Computed values

| Crystal | Functional | Remark | Thermal conductivity (Allen-Feldman, 100 K) [W/mK] | Thermal conductivity (Allen-Feldman, 150 K) [W/mK] | Thermal conductivity (Allen-Feldman, 200 K) [W/mK] | Thermal conductivity (Allen-Feldman, 250 K) [W/mK] | Thermal conductivity (Allen-Feldman, 400 K) [W/mK] | Thermal conductivity (Allen-Feldman, 500 K) [W/mK] |
|---|---|---|---|---|---|---|---|---|
| hafnium silicon zirconium oxynitride glass (Si/(Hf+Si+Zr) = 0.15, Zr/(Hf+Si+Zr) = 0.08, N/(N+O) = 0.42) | r2SCAN+rVV10 | a learned potential made the glass; this method failed its lab check; its conductivities tend to be low | 0.377 | 0.510 | 0.614 | 0.693 | 0.826 | 0.869 |